Calculated properties

Compound; Space group; Case; Functional; Result
orthorhombic Cu₃Sr₂O₅; Cmmm; -1% biaxial strain in the (010) plane; GGA-PBEsol; "electronic density of states near the Fermi level (within about 0.2 eV) 0.311 states/eV per atom; strain energy 1.419 meV/atom; half-trace of the in-plane stress tensor (compression negative) -1.717 GPa"
orthorhombic AuZr₂B₂; Cmmm; -; LDA; electronic density of states near the Fermi level (within about 0.2 eV) 0.518 states/eV per atom
tetragonal Pd₃MnHf₄; P4/mmm; on the lattice of Ti4MnPd3; GGA-PBEsol; "electronic density of states near the Fermi level (within about 0.2 eV) 0.703 states/eV per atom; VRH Young's modulus 194.7 GPa; C11 387.7 GPa; C12 205.3 GPa; C13 294.1 GPa; C33 377.8 GPa"
tetragonal Ni₂PdPtMn₂; P4/mmm; at 2 GPa; vdW-DF-cx; "electronic density of states near the Fermi level (within about 0.2 eV) 1.048 states/eV per atom; spin polarization near the Fermi level -11.91 %; highest spin moment of any atom 3.481 μB"
monoclinic Nb₄CN₃; Pm; -; GGA-PBEsol; "electronic density of states near the Fermi level (within about 0.2 eV) 0.442 states/eV per atom; modulus of rigidity (Hill average) 67.72 GPa; VRH Young's modulus 188.1 GPa; ν (Hill average) 0.389; speed of sound (longitudinal, polycrystalline) 7.018 km s⁻¹; polycrystalline shear wave velocity 2.997 km s⁻¹"
orthorhombic cobalt phosphoselenide; Pmn2₁; -; GGA-PBEsol; "electronic density of states near the Fermi level (within about 0.2 eV) 0.091 states/eV per atom; modulus of rigidity (Hill average) 106.6 GPa; VRH Young's modulus 260.8 GPa; ν (Hill average) 0.223; speed of sound (longitudinal, polycrystalline) 6.798 km s⁻¹; polycrystalline shear wave velocity 4.057 km s⁻¹"
hexagonal Cr₆YGe₆(10-11); P6/mmm; 3.9 Å film; r²SCAN; electronic density of states near the Fermi level (within about 0.2 eV) 0.490 states/eV per atom
Y4CuAuZn2; Pmm2; on the lattice of Y4CdAuZn2; HSE06; electronic density of states near the Fermi level (within about 0.2 eV) 0.512 states/eV per atom
Al4NPAs2; P-42m; -2% biaxial strain in the (001) plane; TM; "electronic density of states near the Fermi level (within about 0.2 eV) 0.046 states/eV per atom; strain energy 6.793 meV/atom; half-trace of the in-plane stress tensor (compression negative) -3.007 GPa"
Hf3Co2Zn3; P-62m; (10-10) surface, 17.4 Å film; r²SCAN; electronic density of states near the Fermi level (within about 0.2 eV) 0.678 states/eV per atom
orthorhombic Al₂CuAg₃; Amm2; on the lattice of Ag3CuIn2; r²SCAN; electronic density of states near the Fermi level (within about 0.2 eV) 0.266 states/eV per atom
rhombohedral ZnAuNiY; R3m; +1.5% biaxial strain in the (0001) plane; GGA-PBEsol; "electronic density of states near the Fermi level (within about 0.2 eV) 0.567 states/eV per atom; avg. Fermi velocity vF 5.354 10⁵ m/s; strain energy 4.171 meV/atom; half-trace of the in-plane stress tensor (compression negative) 2.373 GPa"
tetragonal Pt₆IrFe; I4/mmm; -1% biaxial strain in the (001) plane; r²SCAN; "electronic density of states near the Fermi level (within about 0.2 eV) 0.704 states/eV per atom; spin polarization near the Fermi level 8.05 %; highest spin moment of any atom 3.505 μB; strain energy 3.632 meV/atom; half-trace of the in-plane stress tensor (compression negative) -4.013 GPa"
monoclinic Ni₈PtCo₂(001); C2/m; 10.7 Å film; r²SCAN; "electronic density of states near the Fermi level (within about 0.2 eV) 1.014 states/eV per atom; spin polarization near the Fermi level -69.04 %; highest spin moment of any atom 2.132 μB"
Zr4NbPd3; P4/mmm; (110) surface, 7.2 Å film; GGA-PBEsol; electronic density of states near the Fermi level (within about 0.2 eV) 1.335 states/eV per atom
Ti4Ta4CrMo; P-1; -3.6% biaxial strain in the (001) plane, other dimensions held; HSE06; "electronic density of states near the Fermi level (within about 0.2 eV) 0.821 states/eV per atom; strain energy 56.24 meV/atom; half-trace of the in-plane stress tensor (compression negative) -16.30 GPa"